DFT results

AgBr(100) on top of BaSnO₃(100) / r2SCAN+rVV10 / separation work 1.07 J m⁻² / shortest interatomic distance across the interface 2.70 Å / interface dipole Δ 0.893 eV
ScMo₆S₈ (P1, #1) / r2SCAN / C45 -7.5 GPa / C56 -0.8 GPa
K2CO3 (P21/c) / r2SCAN + spin-orbit coupling / valence-band spin splitting 0.00 meV / valence-band spin-splitting strength αv 0.00 eV Å / SOC-induced conduction-band spin splitting 0.00 meV / conduction band spin splitting parameter αc 0.00 eV Å
Ga₃PAsSb (P3m1, #156), P3m1-ordered, unlike-pair fraction 8% / r2SCAN / density 5.066 g/cm3 / nearest-neighbor distance averaged over all atoms 2.446 Å / cell parameter a 4.070 Å / c-axis lattice parameter 39.93 Å
LaY₂RhPd₂Al₃ (Amm2, #38), [001] axis strained uniaxially by +1.5% / r2SCAN / V/N 20.4 A^3/atom
ordered Sn₀.₅Ge₀.₁₂₅Si₀.₃₇₅ (Amm2, #38), neutral F interstitial, 32-atom supercell, referenced to the pure elements / r2SCAN+D3(BJ)-ATM / energy of formation -2.31 eV
Mn₃Co₈Si₅ (Pm3̄m, #221) / r2SCAN / magnetic moment on the manganese atom 3.19 μ_B / magnetic moment on the cobalt atom 1.05 μ_B
Ca₂B₆O₁₁ (P2₁/c, #14), Ca self-interstitial, at the chemical potential limit most favorable to the defect / r2SCAN with HSE06 band edges / formation energy in the +2 charge state with the Fermi level at the valence band maximum -4.72 eV / formation energy in the 0 charge state with the Fermi level at the valence band maximum 5.71 eV / formation energy in the -1 charge state with the Fermi level at the valence band maximum 12.00 eV
La₂MgAg₃Ga₄ (P4̄m2, #115) / r2SCAN / Re(ε) at 633 nm -5.9 / absorptive part ε2 of the complex permittivity for 633 nm light 15
Fe₃Co₄Si (P4/mmm, #123), double counting: fixed, bands: pbesol, kelvin: 600 / PBEsol+DMFT at 600 K with a fixed double counting / magnetic-ion PDOS normalized to the total DOS at the poorer DMFT gap edge (0 when the gap is absent or determined by a wide band) 0.00 % / DMFT average long-lived local moment per Fe atom 2.47 μ_B
NaAgInF₆ (P4₂nm, #102) / r2SCAN / n(Ag 4d) per atom summed over filled states 9.3 / DOS-weighted average of E − E_VBM over occupied Ag 4d states -2.37 eV / n(In 5s) per atom summed over filled states 0.4 / DOS-weighted average of E − E_VBM over occupied In 5s states -5.50 eV / n(In 5p) per atom summed over filled states 0.5 / DOS-weighted average of E − E_VBM over occupied In 5p states -3.82 eV
ZrRe3S5Te3 (P3m1) / r2SCAN+D3(BJ) / density 7.736 g/cm3 / nearest-neighbor distance averaged over all atoms 2.512 Å / cell parameter a 3.415 Å / c-axis lattice parameter 25.35 Å / avg. NN distance at the Re site (6 neighbors) 2.503 Å
Sr₂ScOsO₆ (P2₁/c, #14), 189Os Mössbauer spectroscopy / r2SCAN / Os isomer shift relative to a ¹⁸⁹Ir source -0.16 mm/s
Pb₂Ge₃SeTe₄ (Imm2, #44) / r2SCAN / V/N 30.6 A^3/atom
Li₃Ta₈Ir₈Al₃Sn₃Ge₂ (R3m, #160) / r2SCAN / E_f -0.68 eV/atom
Mg₂ZrAg₃ (P4/mmm, #123) / r2SCAN / principal EFG component Vzz at the Mg site 0.06 ×10²¹ V/m² / asymmetry parameter of the electric field gradient at Mg 0.00 / magnitude of the Mg quadrupole coupling constant 0.278 MHz / highest ν_NQR(Mg) 0.083 MHz / principal EFG component Vzz at the Zr site 1.82 ×10²¹ V/m² / asymmetry parameter of the electric field gradient at Zr 0.00
RbNaGe₂H₆ (Pm, #6) / PET-OMat-S (machine-learned potential) (remark: doubtful: it relaxed to a cell whose proportions differ from the given one's by over 8%; without LO-TO splitting) / top zone-centre optical mode 1778 cm^-1
HfZrMoPd (F4̄3m, #216) / r2SCAN (remark: metallic, and in good metals electrons carry most of the heat) / ratio of bulk modulus to shear modulus 2.34 / P-wave velocity VP 4.88 km/s / shear sound velocity 2.55 km/s / mean acoustic wave velocity 2.85 km/s / TD 323 K / κph,min 0.81 W/mK
Zr2AuGe2 (P4/mbm) / r2SCAN / reflectance at a wavelength of 450 nm 51 % / reflectance at a wavelength of 550 nm 47 % / reflectance at a wavelength of 633 nm 49 % / reflectance at a wavelength of 650 nm 50 %
ordered CdSe₀.₅S₀.₅ (P3m1, #156), Se vacancy, at the chemical potential limit most favorable to the defect / r2SCAN+rVV10 with HSE06 band edges (remark: further charges may be stable) / midgap formation energy 1.06 eV
Gd3YHf3O11 (P1) / HSE06 / theoretical lowest direct bandgap 1.62 eV
PrHg(111) on top of CoPt(101) / r2SCAN+rVV10 / separation work 2.84 J m⁻² / shortest interatomic distance across the interface 2.70 Å / work function of the film minus that of the substrate -1.33 eV
Sr5Ca3Si4 (Pm) / r2SCAN / ε∞ 12.3 / ε_ion 12.6 / refractive index n 3.50 / birefringence Δn 0.064 / reflectivity below the band gap 0.309 / electronic contribution to the polarizability 70.2 Å³ per formula unit
Sr2CuZn2P3 (P63/mmc) / r2SCAN + spin-orbit coupling (remark: The undoped crystal's own electrons and holes change the coefficient by 10 μV/K or more up to 10¹⁹ per cm³ at 600 K and up to 10²⁰ at 900 K, and the second set's often at heavier doping and lower temperature too. Those values hang on the gap, and on giving electrons and holes the same relaxation time. r2SCAN usually makes a gap too narrow. HSE06 gives these bands a gap of 0.81 eV) / Seebeck coefficient S of the undoped material at 300 K 94 uV/K
La₃AgSnS₇ (P6₃, #173), 119Sn Mössbauer spectroscopy / r2SCAN / Sn isomer shift relative to CaSnO₃ or SnO₂ 1.33 mm/s / quadrupole splitting ΔEQ of Sn 0.34 mm/s / principal EFG component Vzz at the Sn site -4.08 ×10²¹ V/m² / asymmetry parameter of the electric field gradient at Sn 0.00
RbLiTb₂S₄ (Cmcm, #63) / r2SCAN / principal EFG component Vzz at the Rb site -1.87 ×10²¹ V/m² / asymmetry parameter of the electric field gradient at Rb 0.28 / magnitude of the Rb quadrupole coupling constant 6.04 MHz / highest ν_NQR(Rb) 3.06 MHz / principal EFG component Vzz at the Li site -0.077 ×10²¹ V/m² / asymmetry parameter of the electric field gradient at Li 0.18
Cs2CdF4 (I4/mmm) / HSE06 / theoretical lowest direct bandgap 7.02 eV / theoretical Eg (with SOC) 6.12 eV
Ag₄BrF₃ (Cmmm, #65) / HSE06 / theoretical lowest direct bandgap 0.97 eV / theoretical Eg (with SOC) 0.95 eV / theoretical minimum direct band gap with spin-orbit coupling 0.95 eV
CuGa₂PSe₂ (I4̄m2, #119) / r2SCAN / median of the energy distribution of optical transitions 4.560 eV
theta-Al₂O₃, Al vacancy paired with a substitutional N impurity at the O site / HSE06 (remark: N_O–v_Al can rearrange into a lower defect; the host may rearrange around v_Al(+1)) / complex binding energy for N_O (q = +2) + V_Al (q = +1) ⇌ (N_O-V_Al) (q = +3) (isolated defects minus complex) 6.36 eV
Ba₃IrN₃ (P6₃/m, #176), (101̄0) slab / r2SCAN / electron work function 2.19 eV
Ba₂TiMnO₆ (Fm3̄m, #225) / PBEsol (remark: not the ground state) / lowest ω_opt(Γ) (< 0 if imaginary) -53.39 cm^-1